formula; space group; theory; result
NiB2S4O16; C2/c; r2SCAN+U; "average vibrational frequency of the nickel atoms 209 cm-1; average vibrational frequency of the boron atoms 817 cm-1; average vibrational frequency of the sulfur atoms 695 cm-1; average vibrational frequency of the oxygen atoms 553 cm-1"
pyrochlore In2Ir2O7; -; r2SCAN meta-GGA; "average vibrational frequency of the indium atoms 133 cm-1; average vibrational frequency of the iridium atoms 199 cm-1; average vibrational frequency of the oxygen atoms 440 cm-1"
Cr2S3; P-31c; r2SCAN meta-GGA; "phonon band center 256 cm-1; Debye characteristic temperature from the first moment of the phonon spectrum 491 K; maximum phonon gap width Δω_max 0 cm-1; energy of zero-point lattice vibrations 47.6 meV/atom; specific heat cv at 298 K 0.544 J/g·K"
AgBO2; Cc; r2SCAN meta-GGA; "average vibrational frequency of the silver atoms 104 cm-1; average vibrational frequency of the boron atoms 894 cm-1; average vibrational frequency of the oxygen atoms 521 cm-1"
half-Heusler YAuSn; -; r2SCAN meta-GGA; "average vibrational frequency of the yttrium atoms 153 cm-1; average vibrational frequency of the gold atoms 90 cm-1; average vibrational frequency of the tin atoms 122 cm-1"